Calculated properties

formula	space group	functional	gap slope with pressure [meV/GPa]	calculated gap slope with log volume [eV]	calculated least direct gap slope with log volume [eV]	hydrostatic bulk modulus [GPa]
Cs2(C6HO4Cl2)2(C6H2O4Cl2)·6H2O	P-1	r²SCAN+rVV10	46.0	-0.93	-0.93	20.3